{"compound": "Ba₃In₇Ga₄", "space_group": "C2/m, monoclinic", "method": "DFT-r2SCAN", "electrons per atom (filled shells, Ga 4s)": 1.3, "band centre from the Fermi level (filled shells, Ga 4s) [eV]": -6.00, "electrons per atom (filled shells, Ga 4p)": 2.3, "band centre from the Fermi level (filled shells, Ga 4p) [eV]": -2.64}
{"compound": "RbYSnTe₃", "space_group": "P2₁/m, monoclinic", "method": "r2SCAN+rVV10", "electrons per atom (filled shells, Rb 4p)": 6.0, "band centre from the valence band top (filled shells, Rb 4p) [eV]": -11.60, "electrons per atom (filled shells, Y 4d)": 1.8, "electrons per atom (filled shells, Sn 5s)": 1.7, "band centre from the valence band top (filled shells, Sn 5s) [eV]": -6.52, "electrons per atom (filled shells, Sn 5p)": 2.2}
{"compound": "Rb₂SrYbAs₂", "space_group": "P4̄m2, tetragonal", "method": "r2SCAN+rVV10", "electrons per atom (filled shells, Rb 4p)": 6.0, "band centre from the valence band top (filled shells, Rb 4p) [eV]": -13.35, "electrons per atom (filled shells, Yb 5d)": 1.5, "electrons per atom (filled shells, Yb 4f)": 13.9, "band centre from the valence band top (filled shells, Yb 4f) [eV]": -0.04, "electrons per atom (filled shells, As 4s)": 1.6}
{"compound": "Y₄Nb₂Al₃C₃", "space_group": "C2/c, monoclinic", "method": "DFT-r2SCAN", "electrons per atom (filled shells, Y 4d)": 2.0, "electrons per atom (filled shells, Nb 4d)": 4.0, "band centre from the Fermi level (filled shells, Nb 4d) [eV]": -2.62, "electrons per atom (filled shells, Al 3p)": 2.3, "band centre from the Fermi level (filled shells, Al 3p) [eV]": -2.11, "electrons per atom (filled shells, C 2p)": 3.2}
{"compound": "La2NiPtN", "space_group": "P4/mmm", "method": "DFT-r2SCAN", "electrons per atom (filled shells, Pt 5d)": 9.0, "band centre from the Fermi level (filled shells, Pt 5d) [eV]": -3.35, "electrons per atom (filled shells, N 2p)": 4.1, "band centre from the Fermi level (filled shells, N 2p) [eV]": -4.18}
{"compound": "Cu₅SiSb", "space_group": "P4/mmm, tetragonal", "method": "DFT-r2SCAN", "electrons per atom (filled shells, Sb 5p)": 4.1, "band centre from the Fermi level (filled shells, Sb 5p) [eV]": -4.35}
{"compound": "KNa₂LaBr₆", "space_group": "R3, rhombohedral", "method": "r2SCAN+rVV10", "electrons per atom (filled shells, K 3p)": 6.0, "band centre from the valence band top (filled shells, K 3p) [eV]": -11.44, "electrons per atom (filled shells, La 5d)": 1.6, "electrons per atom (filled shells, La 4f)": 0.2, "band centre from the valence band top (filled shells, La 4f) [eV]": -0.50, "electrons per atom (filled shells, Br 4p)": 5.6}
{"compound": "Na2FeInO4", "space_group": "P2/m", "method": "r2SCAN+U", "electrons per atom (filled shells, O 2p)": 5.1, "band centre from the valence band top (filled shells, O 2p) [eV]": -2.20}